PBEsol gives WTi5C4Si2 [#156] a unit cell volume of 140.2 Å³ and a number of atoms in the cell of 12.

r2SCAN+D3(BJ) predicts that NaGaSSe [#156] has a unit cell volume of 95.96 Å³, a number of atoms in the cell of 4 and a volume per atom of 23.99 Å³.

r2SCAN+rVV10 predicts that CaHfCl6 [P-31c] has a cell volume V of 449.1 Å³ and a number of atoms in the cell of 16.

r2SCAN+rVV10 gives Sb2Se3 [P21/c] a volume of the unit cell of 573.0 Å³, a number of atoms in the cell of 20 and a volume per atom of 28.65 Å³.

r2SCAN gives Ti2TaPtC2Bi [P2/m] a unit-cell volume of 208.3 Å³ and a number of formula units Z of 2.

HSE06 gives anti-K2NiF4-type Ca4Bi2O a cell volume V (14 atoms) of 372.6 Å³.

PBEsol+D3 predicts that BeH2 [I-42d] has a cell volume V of 83.94 Å³, a number of formula units Z of 4 and a volume per atom of 6.995 Å³.

HSE06 gives TaNbCo6 [#25] a unit cell volume of 103.6 Å³, a number of atoms in the cell of 8 and a volume per atom of 12.95 Å³.